| compound | symmetry | functional | zero-point energy by a learned potential [meV per atom] | vibrational entropy at 298 K by a learned potential [J/(mol K)] |
|---|---|---|---|---|
| Al2 Mo1 Se4 | R-3, rhombohedral | PET-MAD, harmonic, on a structure that the potential relaxed and DFT didn't | 36.0 | 234.5 |